Simulation summary

Formula  Symmetry  Functional  Result
trigonal Sc$_3$Te$_2$Se  P$\bar{3}$m1  AM05  volume of the unit cell (Z = 1) 137.1 Å³
tetragonal Li$_3$BN$_2$  I4/mmm  r2SCAN+rVV10  cell volume (12 atoms) 114.6 Å³
tetragonal Al$_2$Ru  I4/mmm  PET-MAD-S 1.6 (machine-learned potential)  unit-cell volume (6 atoms) 82.55 Å³
Sc4SbTeSeS  P2/m  PBEsol  unit cell volume (Z = 1) 169.7 Å³